Formula  Space group  Theory  Remark  Result
palladium thiophosphate  P-3m1  r²SCAN  -  unit-cell volume 316.7 Å³; number of atoms in the cell 13; volume per atom 24.36 Å³
InAlPAs  Cm  PBEsol+D3(BJ)  -  unit-cell volume 187.1 Å³; number of formula units Z 2; volume per atom 23.38 Å³
TaW6  Fmmm  PBEsol  -  unit-cell volume 445.5 Å³; number of atoms in the cell 28
MgV5Ru6  Immm  r²SCAN  -  unit-cell volume 322.6 Å³; number of formula units Z 2
zinc-blende silver bromide  -  GFN1-xTB (tight binding)  -  unit-cell volume (8 atoms) 253.0 Å³
potassium cyanide  I4mm  PBE0  -  unit-cell volume 137.4 Å³; number of atoms in the cell 6; volume per atom 22.90 Å³
MgZnO2  P4/nmm  r²SCAN+rVV10  -  unit-cell volume 75.56 Å³; number of formula units Z 2
GdFeGe2  Cmcm  MACE-MPA-0 (machine-learned potential)  -  unit-cell volume 299.0 Å³; number of formula units Z 4
AgCaSbO4  I-4  HISS  doubtful: it relaxed to a cell whose proportions differ from the given one's by over 8%  unit-cell volume 276.8 Å³; number of atoms in the cell 14
SrPtP  P-6m2  PBEsol  -  unit-cell volume (3 atoms) 64.43 Å³
Mn2SSe  P3m1  BLYP  not the ground state  unit-cell volume (4 atoms) 102.4 Å³
CaCd4  Immm  r²SCAN  -  unit-cell volume (10 atoms) 241.1 Å³
Ti4Fe8SnC3  Pm-3m  PET-OMat-S (machine-learned potential)  -  unit-cell volume 173.7 Å³; number of formula units Z 1
Cr3N  P6322  r²SCAN  -  unit-cell volume (Z = 2) 80.02 Å³
8H-zinc sulphide  P63mc  PBE  -  unit-cell volume 323.1 Å³; number of atoms in the cell 16
AuNi2Si  I4/mcm  PBEsol  -  unit-cell volume (16 atoms) 200.4 Å³; volume per atom 12.52 Å³
Ga4As2O9  P321  r²SCAN+rVV10  -  unit-cell volume 179.4 Å³; number of atoms in the cell 15
Rb2CdO2  Pbcn  PET-OMat-S (machine-learned potential)  -  unit-cell volume 445.0 Å³; number of atoms in the cell 20
NaFePd2  Fm-3m  r²SCAN  -  unit-cell volume (16 atoms) 241.8 Å³; volume per atom 15.11 Å³
cubic SrZrO3  Pm-3m  SevenNet-0 (machine-learned potential)  -  unit-cell volume (5 atoms) 73.96 Å³; volume per atom 14.79 Å³
TiSiC2  P63mc  revPBE  -  unit-cell volume 96.72 Å³; number of atoms in the cell 8
SrMgF4  P21  MS2  -  unit-cell volume (72 atoms) 951.8 Å³
AgAsSe2  R-3m  r²SCAN  -  unit-cell volume (hexagonal axes, 12 atoms) 257.2 Å³
Ir2Zn3Ga  C2/c  r²SCAN  -  unit-cell volume 391.4 Å³; number of formula units Z 4
CaCu9Sn4  I4/mcm  r²SCAN  -  unit-cell volume (56 atoms) 908.3 Å³; volume per atom 16.22 Å³
CdZn3SSe3  Cm  Stillinger-Weber (force field)  -  unit-cell volume 371.9 Å³; number of formula units Z 2; volume per atom 23.24 Å³
HfZrAu4  P4/mmm  r²SCAN  -  unit-cell volume 111.4 Å³; number of formula units Z 1; volume per atom 18.56 Å³
NiAgF4  Cmmm  r²SCAN  doubtful: the cells may be in different spin or electronic states, so their differences needn't come from the stated change  unit-cell volume 152.9 Å³; number of formula units Z 2
PtTi  Pnma  PET-OMAD-S (machine-learned potential)  -  unit-cell volume 121.3 Å³; number of formula units Z 4; volume per atom 15.16 Å³
InAl3SbAs3  P3m1  r²SCAN  -  unit-cell volume (8 atoms) 206.7 Å³
Li2PtAl  F-43m  r²SCAN  -  unit-cell volume 217.3 Å³; number of formula units Z 4
YLaN2  P4/mmm  PBE  -  unit-cell volume (4 atoms) 67.86 Å³